Formula & Symmetry & Functional & Average Bader volume of Ti [Å^3] & Average Bader volume of Pd [Å^3] & Average Bader volume of Zn [Å^3] \\
\hline
Pd4 Ti5 Zn1 & Pmmm, no. 47 & r2SCAN & 11.1 & 20.4 & 17.3 \\